r2SCAN+rVV10 run on cadmium selenide (10-10) (P6_3mc)/indium antimonide (110) (F-43m) junction finished: work of separation = 0.36 J/m², shortest distance across = 2.67 Å, interface dipole = 0.38 eV
r²SCAN run on tetragonal LaNiSn2Zn (P4/nmm) finished: states at the Fermi level = 0.37 per eV per atom